First-principles data

| compound | symmetry | method | result |
|---|---|---|---|
| barium copper phosphide Ba3Cu2P4 | No. 12 | PET-OMat-S (machine-learned potential) | cell volume per atom 23.7 Å^3/atom |
| TaHf6 | I4/mmm | HSE06 | enthalpy of formation 0.16 eV per atom |
| I4/mmm Hf3Te2(001) on Fm-3m Ir(100) | - | r²SCAN+rVV10 | work of interfacial separation 2.02 J/m2; shortest interatomic distance across the interface 2.59 Å; contact potential difference Φ(Hf3Te2) − Φ(Ir) -1.53 eV |
| TmPtIn intermetallic | No. 189 | r2SCAN | ħω_p (intraband, unscreened) 4.07 eV; minimum unscreened ħω_p over polarizations 3.28 eV; percentage of solar radiation absorbed by an opaque slab 45 %; daylight transmission at 10 nm thickness 26 %; mean imaginary dielectric constant ε₂ due to interband transitions at wavelengths of 800 to 2500 nm 23 |
| BaSr3Zr2S4Te4 | No. 38 | N12 | cell volume per atom 29.1 Å^3/atom |
| GdNiSb | F-43m | r2SCAN | antiferromagnetic-to-paramagnetic transition temperature 16 K; MFA critical temperature T_c 21 K; Weiss temperature -14 K; magnon band width 1.6 meV; largest spin-wave velocity 0.81 km s⁻¹ |
| HfZrCu | P4/mmm | PBEsol | bulk resistivity × MFP, c direction 26.59 10⁻¹⁶ Ω m²; Poisson's ratio (Voigt–Reuss–Hill average) 0.306; longitudinal sound velocity v_l (polycrystalline) 4.454 km s⁻¹; speed of sound (shear waves, polycrystal) 2.353 km s⁻¹; Debye temperature (elastic) 296.8 K |
| CoNi2CuN | P4/mmm | r2SCAN | imaginary part of the dielectric constant due to interband transitions at 3 eV 8.7; imaginary part of the dielectric constant due to interband transitions at 5 eV 9.5 |